First-principles data

Compound & Symmetry & System & experiment & Theory & Remark & Result \\
\hline
CuAuAl & C2/m & - & - & r2SCAN & - & interband ε2 at 3 eV 9.6; interband ε2 at 5 eV 5.0 \\
NbRu(111) [P4/mmm]/MoO3(100) [Pnma] & - & - & - & r2SCAN+rVV10 & - & minimum distance across the interface d_min 2.01 Å; dipole potential step across the interface -3.05 eV \\
Cd5S2Se3 & R3m & -1% biaxial strain in the (0001) plane & - & PBEsol & without LO-TO splitting & highest phonon wavenumber at q = 0 (without LO–TO splitting) 290 1/cm \\
ZrAuAl & Pnma & - & - & r2SCAN & - & magnetic moment per atom 0.18 μB per atom \\
monoclinic GeTa2O6 & #15 & - & - & r2SCAN with the gap of HSE06, with independent particles & - & max. principal RI (λ = 532 nm) 2.47 \\
Cr3Si-type AlMo3 & - & - & density = 8.2 g/cm³ & r2SCAN & - & G 130 GPa; modulus of elasticity 330 GPa; Poisson ratio 0.27; calculated density 8.64 g/cm^3; bulk modulus of elasticity 236 GPa; universal anisotropy index A^U 0.18 \\
rhombohedral Al2InSc4N7 & #166 & - & - & MS-PBEl & - & electron effective mass m* 0.44 m_0 \\
Mn5Ru6Ga & Cmmm & - & - & r2SCAN & - & maximum ρλ over the transport axes 14.1 ×10⁻¹⁶ Ω m²; current spin polarisation P 34 % \\
6H-Ru2NiBa3O9 (10-10) & - & outermost layer a half layer of Ba2Ni2, subsurface O, from the bulk band edges & - & HSE06 & - & CBM depth below vacuum 2.46 eV \\
tetragonal PtCo3 & #139 & neutral cobalt monovacancy (site 3 of 3), calculated in a cell of 32 atoms & - & r2SCAN & - & mean radial displacement of the defect's first coordination shell (positive outward) -0.013 Å; largest displacement of a host atom 0.045 Å \\
sillenite-type TiBi12O20 & - & - & - & r2SCAN & - & number of 2p electrons per oxygen atom in filled states 5.0; centre of gravity of the occupied O 2p states with respect to the top of the valence band -2.32 eV \\
monoclinic CuZr2Ge2 & #12 & - & - & r2SCAN & - & compression modulus 141 GPa \\
monoclinic TiZrCa2As4 & #10 & - & - & r2SCAN & metallic, and in good metals electrons carry most of the heat & ratio of bulk to shear moduli (K/G) 1.56; longitudinal sound velocity vL 5.42 km s⁻¹; vt 3.19 km s⁻¹; mean sound speed 3.53 km s⁻¹; Debye temperature θD 374 K; κL,min 0.83 W/(m·K) \\
trigonal NpMgTlCl6 & #163 & - & - & r2SCAN+U & - & number of 6s electrons per thallium atom in filled states 2.0; centre of gravity of the occupied Tl 6s states with respect to the top of the valence band -4.01 eV; number of 6p electrons per thallium atom in filled states 0.6; number of 6d electrons per neptunium atom in filled states 1.6; number of 5f electrons per neptunium atom in filled states 4.2; centre of gravity of the occupied Np 5f states with respect to the top of the valence band -0.19 eV \\
trigonal MnAs2O6 & #162 & - & - & r2SCAN+U & - & magnetic moment per atom 0.00 μB per atom \\
monoclinic MnBr2·2H2O & #12 & - & - & HSE06 & - & calculated minimum direct energy gap 5.00 eV \\
hexagonal RhRu & #187 & - & - & r2SCAN & - & basal-plane ρλ 4.697 10⁻¹⁶ Ω m²; ρλ along the c-axis 5.179 10⁻¹⁶ Ω m² \\
triclinic C20H16Cu2N4O21V8 & #2 & - & - & r2SCAN+rVV10 & - & effective mass of holes at 5° to the c-axis 1.9 m_0; hole band mass in a direction inclined at 12° to [100] 2.5 m_0 \\
monoclinic Al15Hg2Ag15O32 & #8 & - & - & r2SCAN & - & magnetic moment per atom 0.00 μB per atom \\
orthorhombic Zn2AgCa & #63 & - & - & r2SCAN & - & bare conduction-electron plasma energy Ep 5.36 eV; smallest eigenvalue of the unscreened plasma frequency tensor 4.35 eV; first (lowest) plasmon energy 10.80 eV; negative of the ratio of the real to the imaginary part of the permittivity at 633 nm 0.84; total solar absorptance of an opaque surface 25 %; visible light transmittance of a 10 nm film 30 % \\
monoclinic TaTbO4 & #13 & - & - & r2SCAN & - & average QTAIM atomic volume of Tb 13.2 Å^3; average QTAIM atomic volume of Ta 9.4 Å^3; average QTAIM atomic volume of O 12.9 Å^3 \\
triclinic C6H18FeHgN4S5Sb2 & #2 & - & - & r2SCAN+rVV10 & - & number of 3d electrons per iron atom in filled states 6.3; centre of gravity of the occupied Fe 3d states with respect to the top of the valence band -2.96 eV; number of 5s electrons per antimony atom in filled states 1.8; centre of gravity of the occupied Sb 5s states with respect to the top of the valence band -9.24 eV; number of 5p electrons per antimony atom in filled states 2.1; centre of gravity of the occupied Sb 5p states with respect to the top of the valence band -3.97 eV \\
Ti2CuSb3 & P-4m2 & - & - & r2SCAN & - & average QTAIM atomic volume of Ti 11.4 Å^3; average QTAIM atomic volume of Cu 15.4 Å^3; average QTAIM atomic volume of Sb 26.7 Å^3 \\
rhombohedral Au12Pd5Sr2 & #166 & - & - & r2SCAN & - & Sr 4d projected DOS at the Fermi level (states/eV per Sr atom) 0.20; Pd 4d projected DOS at the Fermi level (states/eV per Pd atom) 0.37; Au 5d projected DOS at the Fermi level (states/eV per Au atom) 0.077 \\
Ba3Zr2MoO9 & C2/m & - & - & r2SCAN+U & - & electron DOS effective mass 1.8 m_0; effective density of states in the conduction band at room temperature 6e+19 cm⁻³; gap to the next-higher conduction band in the same spin channel 0.75 eV; effective hole mass 3.8 m_0; valence band DOS mass 4.2 m_0; effective DOS Nv (T = 300 K) 2.2e+20 cm⁻³ \\
tetragonal Sn3SeTe2 & #139 & at 3 GPa & - & LDA & - & calculated Eg 0.00 eV \\
trigonal Mn2CaBaCl8 & #147 & - & - & r2SCAN+U+rVV10 shifted to the HSE06 gap & - & long-wavelength refractive index 1.74; high-frequency dielectric constant 3.03; refractive index n (λ = 589 nm) 1.77; optical birefringence (λ → ∞) 0.003; birefringence at 589 nm 0.002; Abbe number 40 \\
cubic Ge3N4 (1 0 0) & #220 & outermost layer a half layer of N, subsurface 2 Ge and, on the other side, outermost layer a half layer of N, subsurface Ge & - & r2SCAN & - & average surface formation energy 2.17 J m⁻²; occupied surface-state energy referenced to the valence band top 0.33 eV; depth of empty surface states below the conduction band minimum 0.51 eV; average isotropic surface stress (positive = tensile) -0.7 N/m \\
trigonal CrMnNaF6 & #150 & - & - & r2SCAN+U & - & compression modulus 59 GPa \\
orthorhombic Fe2Mn2Ta2Si5 & #72 & double counting: fixed, kelvin: 600 & - & PBEsol+DMFT at 600 K with a fixed double counting, paramagnetic & - & energy gap from paramagnetic DMFT 0.0 eV; DFT+DMFT mass enhancement factor 1.70; Sommerfeld coefficient γ per formula unit from DMFT 51.4 mJ/(mol K²); largest persistent on-site moment along one axis in the paramagnetic DMFT solution 0.80 μB; largest equal-time local moment ⟨m_z²⟩^(1/2) from dynamical mean-field theory (DMFT) 2.09 μB \\
CdMnOS & P4/nmm & on the lattice of CdCoOS & - & r2SCAN & - & calculated Eg 0.00 eV \\
Ni3GaTe2 & P63/mmc & - & - & r2SCAN+rVV10 & - & formation enthalpy -0.31 eV per atom \\